DFT results

According to r2SCAN, cubic Na2AgInF6 [Fm-3m] has a unit cell volume (Z = 4) of 671.6 Å³.

At the r2SCAN level, orthorhombic Ru3IrO8 [Immm] shows a unit cell volume (Z = 2) of 252.0 Å³.

At the r2SCAN+rVV10 level, Cs2ReO2S2 [C2/c] shows a unit-cell volume of 758.0 Å³, a number of atoms in the cell of 28 and a volume per atom of 27.07 Å³.

According to PET-OMat-S (machine-learned potential), TiNi6Si [P4/mmm] has a conventional cell volume (Z = 1) of 89.46 Å³.